Computed values

DFT-r2SCAN run on TiTa3Fe4 intermetallic (P4/mmm, #123) finished: volume of the conventional unit cell = 112.6 Å³, number of formula units Z = 1
SevenNet-0 (machine-learned potential) run on Pt4Si3Ge (Pm, #6) finished: unit cell volume = 127.6 Å³, number of formula units Z = 1
r²SCAN+U run on radium vanadium oxide (RaV4O8) (C2/m, #12) finished: unit cell volume = 390.3 Å³, number of formula units Z = 2
DFT-PBEsol run on AlGa7N3As5 (Cm, #8) finished: conventional cell volume (Z = 2) = 574.3 Å³